First-principles data

Formula & Symmetry & Functional & Remark & Mean linear thermal expansion coefficient at 300 K [10⁻⁶/K] & observed \\
\hline
BaWO4 & I41/amd & PBEsol & doubtful: two programs disagree under PBEsol & 4.495 & BaWO4 (scheelite, I41/a): linear thermal expansion coefficient 4.43 10⁻⁶/K (in the basal plane, 303 K, X-ray powder diffraction) \\